formula	symmetry	theory	abs. cross section per particle volume (small sphere in water, 400–700 nm) [μm²/μm³]	abs. cross section per particle volume (small sphere in water, 700–1350 nm) [μm²/μm³]
BaZnGa3	I4mm, #107	r2SCAN	13	6.2
LaNiRu2Ga4	R-3m, #166	r2SCAN	18	6.0
HfPd2Zn	P4/mmm, #123	r2SCAN	21	8.1
Rh2ZnSi	Fm-3m, #225	r2SCAN	16	7.6
Nb5Si4	P63/mcm	r2SCAN	15	4.5
Sr2Pd2Bi	C2/c, #15	r²SCAN+rVV10	21	6.5
Ti2Pt3Zn2	R-3m, #166	r2SCAN	13	5.2
HfZnGa	P6_3/mmc, #194	r2SCAN	12	4.9